First-principles data

Q: What does PET-OMat-S (machine-learned potential) give for Ti2RhSi2 in P4/mbm?
A: The cell volume V (10 atoms) is 147.0 Å³.

Q: What does GGA-PBEsol give for Sn₂Mg₂Li₄SeS₇ in P1, No. 1?
A: The volume of the unit cell is 361.1 Å³ and the number of formula units Z is 1.

Q: What does r²SCAN give for Mn3Co4Ge in Cmcm?
A: The cell volume is 368.0 Å³ and the number of formula units Z is 4.

Task: estimate the PET-OMat-S+D3(BJ) (machine-learned potential) result for BiSbS₃ in Cm, No. 8.
Answer: conventional cell volume (30 atoms) 742.6 Å³

Q: What does PET-MAD-S 1.6 (machine-learned potential) give for MoTiSi₂ in C2/m, No. 12?
A: The volume of the conventional unit cell (Z = 2) is 115.8 Å³.

Task: estimate the rVV10 result for TiWSe₃Te in P3m1, No. 156.
Answer: cell volume 278.1 Å³, number of formula units Z 2 and volume per atom 23.17 Å³

Task: estimate the AM05 result for Ba2BO3Br in P321.
Answer: volume of the conventional unit cell (Z = 1) 175.4 Å³

Q: What does MACE-MPA-0 (machine-learned potential) give for PtBaAs₂ in P2/m, No. 10?
A: The unit-cell volume is 105.3 Å³ and the number of formula units Z is 1.

Task: estimate the r2SCANh result for ordered Cd₀.₆Mg₀.₄S₀.₂Te₀.₈ in R3m, No. 160.
Answer: unit-cell volume (hexagonal axes, 30 atoms) 968.4 Å³

Task: estimate the GGA-PBE result for PtMo₂B₂ in Immm, No. 71.
Answer: unit-cell volume 116.0 Å³ and number of atoms in the cell 10

Task: estimate the r²SCAN result for CdLaO in P4/nmm, No. 129.
Answer: unit cell volume (6 atoms) 140.7 Å³

Q: What does rVV10 give for C7H3F2N in P21/m?
A: The conventional cell volume is 292.5 Å³ and the number of atoms in the cell is 26.

Q: What does r²SCAN give for AlB2-type TiB2 in P6/mmm?
A: The unit cell volume (Z = 1) is 25.53 Å³.

Q: What does r²SCAN give for half-Heusler NiGdSb?
A: The conventional cell volume (Z = 4) is 259.5 Å³.

Task: estimate the r²SCAN result for Ag₄Y₅KO₁₀ in P6₃/mmc, No. 194.
Answer: volume of the unit cell (40 atoms) 656.0 Å³

Task: estimate the rev-vdW-DF2 result for Sn₈C₇Ge in P3m1, No. 156.
Answer: unit cell volume 280.9 Å³, number of formula units Z 1 and volume per atom 17.56 Å³